DFT results

With r2SCAN+rVV10, we obtain for HfVSe3Te in Pm, #6 a unit cell volume of 290.5 Å³ and a number of atoms in the cell of 12.
With N12, we obtain for Ba2Zn2SiPb in P-6m2, #187 a unit cell volume of 173.8 Å³ and a number of atoms in the cell of 6.
With DFT-PBEsol, we obtain for nickel trialuminide in P-6m2, #187 a unit cell volume of 56.78 Å³ and a number of formula units Z of 1.
With DFT-r2SCAN, we obtain for MgIn6Bi in C2/m a unit cell volume of 459.0 Å³, a number of atoms in the cell of 16 and a volume per atom of 28.69 Å³.
Calculations on ilmenite-type sodium niobate in R-3, #148 with MACE-MPA-0 (machine-learned potential) yield a unit cell volume (hexagonal axes) of 405.8 Å³ and a number of formula units Z of 6.
Calculations on KMnCrF6 in F-43m, #216 with r2SCAN+U yield a unit cell volume (36 atoms) of 518.0 Å³.
Calculations on IrCoPbO6 in P312 with DFT-r2SCAN yield a unit cell volume (Z = 1) of 108.3 Å³.
Calculations on CoZrNb2O8 in P2, #3 with PBE+U yield a unit cell volume (12 atoms) of 145.1 Å³.
Calculations on CuCoPtNi in Pmmm, #47 with DFT-PBE yield a unit cell volume (4 atoms) of 50.17 Å³ and a volume per atom of 12.54 Å³.
With MACE-MPA-0 (machine-learned potential), we obtain for MgAlSc8Cd2Zn4 in P2/m, #10 a unit cell volume (16 atoms) of 323.6 Å³.
Calculations on TiAs2O6Cl2 in P-3 with DFT (LDA) yield a unit cell volume of 207.2 Å³ and a number of atoms in the cell of 11.
Calculations on Zr4Co4BiSb3 in P-43m with DFT-PBEsol yield a unit cell volume (Z = 1) of 221.1 Å³ and a volume per atom of 18.42 Å³.
Calculations on Ta4NbMo5 in P4/mmm, #123 with DFT-r2SCAN yield a unit cell volume (10 atoms) of 166.9 Å³.
With r2SCAN+rVV10, we obtain for Ta2NbMoSe8 in Pmm2 a unit cell volume (12 atoms) of 264.5 Å³ and a volume per atom of 22.04 Å³.
Calculations on ZnAc2O4 in I4/mmm, #139 with DFT-HSE06 yield a unit cell volume of 207.5 Å³, a number of atoms in the cell of 14 and a volume per atom of 14.82 Å³.
Calculations on Mg6WSO12 in R-3, #148 with DFT-r2SCAN yield a unit cell volume (hexagonal axes) of 605.1 Å³, a number of atoms in the cell of 60 and a volume per atom of 10.08 Å³.
Calculations on Cs2PtO2 in Immm, #71 with r2SCAN+rVV10 yield a unit cell volume of 200.4 Å³ and a number of formula units Z of 2.
With DFT-PBEsol, we obtain for Tl2HgBr4 in Pbam, #55 a unit cell volume (Z = 2) of 457.1 Å³.
Calculations on PtCo2Ni in P3m1 with DFT-PBEsol yield a unit cell volume of 47.50 Å³ and a number of atoms in the cell of 4.
Calculations on Th2Cd in I4/mcm, #140 with DFT-PBEsol yield a unit cell volume (12 atoms) of 340.7 Å³.
With DFT-PBEsol, we obtain for Zr2HfTaC2N2 in C2/m, #12 a unit cell volume of 375.3 Å³ and a number of formula units Z of 4.
Calculations on BaAg2As2 in I4/mmm with DFT-r2SCAN yield a unit cell volume of 235.4 Å³, a number of atoms in the cell of 10 and a volume per atom of 23.54 Å³.
Calculations on Mg2LaAs2 in P-3m1 with r2SCAN+SOC yield a unit cell volume (5 atoms) of 120.5 Å³ and a volume per atom of 24.11 Å³.
Calculations on PbMgSSe in P-4m2, #115 with PET-OMAD-S (machine-learned potential) yield a unit cell volume of 240.6 Å³ and a number of formula units Z of 2.